Computed values

Formula & Symmetry & System & Method & Remark & Substitution energy E$_{sub}$ [eV] \\
\hline
orthorhombic CrAl$_{2}$ & Cmcm & point defect Sn$_{Al}$ (next to 8 Al and 6 Cr), 1 out of 32 & MACE-MPA-0 (machine-learned potential) & - & 1.07 \\
tetragonal CaNi$_{4}$Si$_{6}$ & I$\bar{4}$2m & point defect Sb$_{Si}$ (8-fold site), 1 out of 18 & DFT (LDA) & doubtful: it includes the strain energy of another functional's geometry & 1.23 \\
Cu2ZnGeTe4 & I-42m & Ga substituting for Cu, 1 in 8 & DFT-HSE06 & - & 1.01 \\
monoclinic BaSF & C2/m & point defect La$_{Ba}$, 1 out of 8 & DFT-r2SCAN & - & -0.35 \\
orthorhombic CuPtBiS$_{3}$ & P2$_{1}$2$_{1}$2$_{1}$ & point defect Se$_{S}$ (next to 1 Cu and 2 Pt), 1 out of 24 & DFT-r2SCAN & - & 0.34 \\
monoclinic As$_{2}$SSe$_{2}$ & C2/m & point defect Te$_{Se}$ (3-fold site), 1 out of 12 & r²SCAN+D3(BJ)-ATM & - & 0.35 \\
hexagonal MgHf$_{4}$InC$_{2}$ & P$\bar{6}$m2 & point defect Hg$_{In}$, 1 out of 4 & MACE-MPA-0 (machine-learned potential) & - & 0.28 \\
tetragonal Nb$_{3}$Au$_{2}$ & I4/mmm & point defect Ca$_{Au}$, 1 out of 10 & DFT (LDA) & doubtful: it includes the strain energy of another functional's geometry & 1.09 \\
tetragonal ThOPo & P4/nmm & point defect As$_{Po}$, 1 out of 8 & DFT-HSE06 & doubtful: it includes the strain energy of another functional's geometry & 1.59 \\
hexagonal FrScSe$_{2}$ & P6$_{3}$/mmc & point defect Rb$_{Fr}$, 1 out of 8 & BEEF-vdW & doubtful: it includes the strain energy of another functional's geometry & -0.22 \\
Rb2GeF6 & P63mc & Ra substituting for Rb (site 1 of 2), 1 in 8 & r²SCAN+D3(BJ) & doubtful: it includes the strain energy of another functional's geometry & -0.31 \\
monoclinic ordered Cs$_{0.5}$K$_{0.5}$O & C2/c & point defect Ca$_{K}$, 1 out of 8 & r²SCAN+D3(BJ) & - & -0.40 \\
tetragonal MgZr$_{2}$As$_{2}$ & P4/mbm & point defect Sc$_{Zr}$, 1 out of 12 & SevenNet-l3i5 (machine-learned potential) & - & -0.29 \\
Ru2FeAl & R-3m & Co substituting for Fe, 1 in 8 & DFT-PBEsol & - & 0.59 \\
monoclinic Hf$_{2}$TiGeO$_{8}$ & P2/m & point defect La$_{Hf}$, 1 out of 4 & r²SCAN+D3(BJ) & - & 3.53 \\
cubic Y$_{2}$NiZn & Fm$\bar{3}$m & point defect Cu$_{Ni}$, 1 out of 8 & DFT-HSE06 & - & 0.15 \\